{"compound": "La2HfO5", "space_group": "Pnma", "system": "at 600 K", "method": "r²SCAN", "frequency below which heat is carried in 100 nm grains (50%) [cm-1]": 60, "frequency below which heat is carried in 100 nm grains (90%) [cm-1]": 177}
{"compound": "SrAlON", "space_group": "Pca21", "system": "at 600 K", "method": "r²SCAN", "frequency below which heat is carried in 100 nm grains (50%) [cm-1]": 105, "frequency below which heat is carried in 100 nm grains (90%) [cm-1]": 519}
{"compound": "Cd5Se4S", "space_group": "P3m1", "system": "at 300 K", "method": "r²SCAN+rVV10", "frequency below which heat is carried in 100 nm grains (50%) [cm-1]": 37, "frequency below which heat is carried in 100 nm grains (90%) [cm-1]": 106}
{"compound": "Cu3MgScSe4", "space_group": "P-43m", "system": "at 300 K", "method": "r²SCAN", "frequency below which heat is carried in 100 nm grains (50%) [cm-1]": 43, "frequency below which heat is carried in 100 nm grains (90%) [cm-1]": 142}